First-principles data

| Formula | Symmetry | Method | Result |
|---|---|---|---|
| FePt3Ni3 | R3m | EAM (force field) | unit cell volume (hexagonal axes) 265.1 Å³; number of atoms in the cell 21 |
| Pd4Ag2AlZn | P4/mmm | rMS-RPBEl | volume of the conventional unit cell 119.9 Å³; number of atoms in the cell 8; volume per atom 14.98 Å³ |
| RbNiCrF6 | Imma | r²SCAN+U | volume of the unit cell (Z = 4) 534.2 Å³ |
| HfZr2AlN4 | I-4m2 | SevenNet-l3i5 (machine-learned potential) | unit cell volume (16 atoms) 183.9 Å³; volume per atom 11.50 Å³ |
| Sr2Ga3Al5 | P2 | PBE+D3(BJ) | unit-cell volume (10 atoms) 212.4 Å³; volume per atom 21.24 Å³ |
| CTe2 | P42/mnm | rVV10 | unit cell volume 209.7 Å³; number of formula units Z 2 |
| Fe7Cu6Si3 | P4/mmm | r²SCAN | unit cell volume (16 atoms) 182.2 Å³; volume per atom 11.39 Å³ |
| Mo3NbS8 | P-6m2 | LDA | volume of the unit cell (Z = 1) 206.2 Å³ |
| La2Rh4PdBi3 | P-4m2 | HSE06 | unit cell volume 218.2 Å³; number of atoms in the cell 10 |
| AlCu | Cm | r²SCAN+SOC | unit cell volume 157.5 Å³; number of atoms in the cell 12; volume per atom 13.12 Å³ |
| AgLa2Y | P4/mmm | GGA-PBEsol | volume of the unit cell 115.1 Å³; number of formula units Z 1; volume per atom 28.77 Å³ |
| Ag2HgSnS4 | I-4 | r²SCAN+rVV10 | conventional cell volume 389.6 Å³; number of formula units Z 2 |
| Mo3TiN4 | R-3m | LDA | unit-cell volume (hexagonal axes, 24 atoms) 230.5 Å³ |
| MnFeO2(OH)2 | P1 | r²SCAN+U+rVV10 | unit cell volume (Z = 2) 146.9 Å³; volume per atom 9.180 Å³ |
| Hf4ON | Cmmm | SevenNet-0 (machine-learned potential) | cell volume V 187.6 Å³; number of atoms in the cell 12 |
| BaPtTe | P6_3/mmc | GGA-PBEsol | volume of the unit cell (6 atoms) 169.9 Å³; volume per atom 28.32 Å³ |
| Ce2BiO2 | I4/mmm | GGA-PBEsol | unit-cell volume (10 atoms) 201.6 Å³ |
| NiMo3Se8 | R-3 | MACE-MPA-0 (machine-learned potential) | unit cell volume (hexagonal axes, Z = 3) 682.4 Å³ |
| AlGa3P4 | P3m1 | r²SCAN | unit-cell volume 162.7 Å³; number of formula units Z 1 |
| HfZrLi2 | P4mm | WC | volume of the unit cell 84.52 Å³; number of formula units Z 1 |
| Sc2ZrInB | P4/mmm | r²SCAN | cell volume 101.2 Å³; number of atoms in the cell 5 |
| Zr2C | P-3m1 | r²SCAN | cell volume V 52.23 Å³; number of atoms in the cell 3 |
| Tl2LaYS4 | P2/m | r²SCAN+rVV10 | unit cell volume (8 atoms) 218.4 Å³ |
| AuMnS2 | R-3m | LDA | conventional cell volume (hexagonal axes) 190.9 Å³; number of atoms in the cell 12 |